Y3SbSe2 (Immm) by r2SCAN => conventional cell volume (Z = 2) 311.2 Å³
ZnSe (P4_2/mnm) by Stillinger-Weber (force field) => volume of the unit cell 201.5 Å³, number of formula units Z 4